Computed values

Experimentally, SiO2 (phase not stated) has a surface electron affinity of 0.9 eV.
Q: What does HSE06 hybrid DFT give for the (10-11) surface of SiO2 in P6222 (ending in O over Si, from the bulk band edges)?
A: The surface electron affinity χ is 1.51 eV.